Compound & Symmetry & Theory & Result \\
\hline
GeCSi10 & Cm & PET-OMat-S (machine-learned potential) & conventional cell volume 451.3 Å³; number of atoms in the cell 24; volume per atom 18.80 Å³ \\
CuSc3O & Cmcm & DFT (r2SCAN) & cell volume V 321.1 Å³; number of atoms in the cell 20 \\
LiV7 & I4/mmm & DFT (r2SCAN) & unit-cell volume 212.5 Å³; number of formula units Z 2 \\
BiInRb2IBr5 & P1 & DFT (PBEsol) & unit cell volume 399.3 Å³; number of formula units Z 1 \\
δ′-LiAl3 & Pm-3m & DFT-LDA & unit-cell volume (Z = 1) 62.43 Å³; volume per atom 15.61 Å³ \\
CrMnCsF6 & Imma & r²SCAN+U & unit cell volume (36 atoms) 586.1 Å³ \\
Ti4ZrN5 & I4/m & DFT (r2SCAN) & volume of the conventional unit cell 201.2 Å³; number of formula units Z 2; volume per atom 10.06 Å³ \\
Ga3As2Sb & P3m1 & DFT (PBEsol) & conventional cell volume (6 atoms) 147.6 Å³ \\
SnTe3 & P2_1/m & r²SCAN+rVV10 & unit cell volume 268.4 Å³; number of atoms in the cell 8 \\
AuIBr3 & P1 & r²SCAN+rVV10 & conventional cell volume (Z = 2) 326.2 Å³ \\
BeNi3B4 & Pmm2 & DFT (r2SCAN) & cell volume V (Z = 1) 62.48 Å³; volume per atom 7.810 Å³ \\
SnCa2Sb4 & P-4m2 & r²SCAN+rVV10 & unit cell volume 209.0 Å³; number of formula units Z 1 \\
SnTa4C2As & P-6m2 & hybrid DFT (HSE06) & unit-cell volume (Z = 1) 118.8 Å³; volume per atom 14.85 Å³ \\
AlNi2V & Fm-3m & DFT (PBEsol) & cell volume (16 atoms) 188.4 Å³; volume per atom 11.77 Å³ \\
InSiO3 & P-31m & DFT (r2SCAN) & unit cell volume 135.5 Å³; number of formula units Z 2 \\
SrPbCuO2F2 & Cmcm & DFT (PBEsol) & volume of the conventional unit cell 406.4 Å³; number of atoms in the cell 28 \\
molybdenum phosphide (MoP) & P-6m2 & DFT (PBEsol) & cell volume V (2 atoms) 28.26 Å³ \\
Hg3AsS4Cl & P6_3mc & r²SCAN+D3 & conventional cell volume (18 atoms) 435.6 Å³; volume per atom 24.20 Å³ \\
MgCaRb2F6 & Fm-3m & r²SCAN+D3(BJ) & unit cell volume 602.3 Å³; number of atoms in the cell 40 \\
V3CrP4 & Pm & PET-OMat-S (machine-learned potential) & unit cell volume (Z = 1) 104.8 Å³; volume per atom 13.10 Å³ \\
SnMgSeO6 & P312 & SevenNet-l3i5 (machine-learned potential) & volume of the conventional unit cell (9 atoms) 104.5 Å³ \\
Ti3HfN4 & Cmmm & DFT (PBEsol) & unit cell volume (16 atoms) 157.9 Å³; volume per atom 9.871 Å³ \\
Al2Ga3N3Sb2 & R3m & r²SCAN+rVV10+SOC & conventional cell volume (hexagonal axes) 505.8 Å³; number of atoms in the cell 30; volume per atom 16.86 Å³ \\
BaSrTi2O6 & P4/mmm & DFT (PBE) & cell volume V 126.7 Å³; number of atoms in the cell 10 \\
VTaN3 & Pnma & DFT (r2SCAN) & unit cell volume (Z = 4) 181.4 Å³ \\
Hf2GeTiO8 & Pm & DFT (PBEsol) & volume of the conventional unit cell (Z = 1) 130.9 Å³; volume per atom 10.91 Å³ \\
Ga3PAsSb & Imm2 & DFT (PBEsol) & unit cell volume (12 atoms) 283.1 Å³ \\
boron oxyfluoride (BOF) & Pca2_1 & r²SCAN+D4 & unit cell volume (12 atoms) 110.6 Å³ \\
PtY2CaAs3 & P6_3/mmc & DFT (r2SCAN) & volume of the conventional unit cell 330.3 Å³; number of atoms in the cell 14 \\
Ta5NbMo6 & Immm & DFT (r2SCAN) & cell volume V (Z = 2) 399.1 Å³ \\
ZnMg3Ge2O8 & R-3m & PBEsol+D3(BJ) & cell volume V (hexagonal axes) 423.4 Å³; number of formula units Z 3 \\
ZnBaSeS & P2/m & optB88-vdW & conventional cell volume 264.5 Å³; number of atoms in the cell 8 \\